## Sr2CaMgF8 (I4/mmm, tetragonal)
r2SCAN results
unit cell volume (Z = 2): 333.3 Å³

## CdGa4Bi4Te (R3m, rhombohedral)
r2SCAN results
unit cell volume (hexagonal axes, Z = 3): 980.8 Å³
volume per atom: 32.69 Å³

## MnS2 (P6_3mc, hexagonal)
rev-vdW-DF2 results
unit cell volume: 104.4 Å³
number of formula units Z: 2

## In2GaBP4 (Pmm2, orthorhombic)
r2SCAN results
unit cell volume (8 atoms): 162.9 Å³
volume per atom: 20.37 Å³